DFT results

rVV10 predicts that 1T-NbTe2 in P-3m1 (at 1 GPa) has a lowest zone-center optical phonon frequency (negative if imaginary) of 105.4 cm^-1.

r²SCAN+rVV10 gives NpBr3·6H2O in P2/c, monoclinic a minimum O–H interatomic distance of 0.97 angstrom, a minimum H–Br interatomic distance of 2.27 angstrom and a minimum Np–O interatomic distance of 2.46 angstrom.